Simulation summary

| Formula | Symmetry | System | Theory | Result |
|---|---|---|---|---|
| Sc4Se3S2 | C2/m | - | r2SCAN+rVV10 | theoretical density 4.25 g/cm³; E_compound − E_competing phases 28 meV atom⁻¹; atomization energy per atom 5.50 eV atom⁻¹; N(EF) 0.44 per eV per atom |
| Ba2SrRuO6 | Fm-3m | - | r²SCAN | theoretical density 5.930 g/cm³; average nearest-neighbor distance ⟨dNN⟩ 2.181 angstrom; length of lattice vector a 8.557 angstrom; average Ru-site bond length (6 nearest neighbors) 1.911 angstrom |
| Cd2FeI6 | P-31m | - | r2SCAN+rVV10 | theoretical density 5.56 g/cm³; E_compound − E_competing phases 19 meV atom⁻¹; atomization energy per atom 2.38 eV atom⁻¹ |
| YFe4Ge2 | Pnnm | NSP calculation | r²SCAN | theoretical density 7.94 g/cm³; atomization energy per atom 4.28 eV atom⁻¹; N(EF) 1.554 per eV per atom |
| InAl4N5 | I-4 | - | r²SCAN | theoretical density 4.307 g/cm³; average nearest-neighbor distance ⟨dNN⟩ 1.917 angstrom; length of lattice vector a 7.082 angstrom; lattice constant c 4.501 angstrom; average N-site bond length (4 nearest neighbors) 1.948 angstrom |
| ThMnPo3 | Cmcm | - | r2SCAN+rVV10 | theoretical density 9.50 g/cm³; E_compound − E_competing phases -15 meV atom⁻¹; atomization energy per atom 4.20 eV atom⁻¹ |
| K2ZnV2O7 | P4_2/mnm | - | r2SCAN+U | theoretical density 3.00 g/cm³; E_compound − E_competing phases -17 meV atom⁻¹ |
| CoOs3 | Pm-3m | - | r²SCAN | theoretical density 19.90 g/cm³; E_compound − E_competing phases 253 meV atom⁻¹; atomization energy per atom 7.02 eV atom⁻¹; N(EF) 0.62 per eV per atom |